Crystal  Symmetry  Functional  Magnetic moment per atom [μB per atom]
In3Li2  Cmmm  r²SCAN  0.0
Fe3MnSi  R3m  r²SCAN  1.9
AlK3Nb2O8  P-3m1  r²SCAN  0.0
AlAuLa  I4_1md  GGA-PBE  0.0
Cu2Te  P6/mmm  r²SCAN  0.0
BaS4SnSr  Ama2  r2SCAN+rVV10  0.0
Ca3MnN3  Cmcm  r²SCAN  0.0
H5As3O10  P1  r²SCAN  0.0
CaCl5RbSr  Ima2  r2SCAN+rVV10  0.0
PbFCl-type BrCaH  -  r²SCAN  0.0
Ba2HMnO4  P2_1  r2SCAN+rVV10  0.5
CsSn2Te6Tl  P1  HSEsol  0.0
BaP2Ru2  I4/mmm  GGA-PBE  0.0
AsBe4Zr3  R-3m  r2SCAN+rVV10  0.0
Ni3Zn  Pm-3m  r²SCAN  0.4
Rb2HfBr6  P63mc  r2SCAN+rVV10  0.0